Computed values

formula & symmetry & theory & volume per atom [A^3/atom] \\
\hline
ordered BaRuAs$_{0.75}$P$_{0.25}$ & No. 107 & GGA-PBEsol & 27.3 \\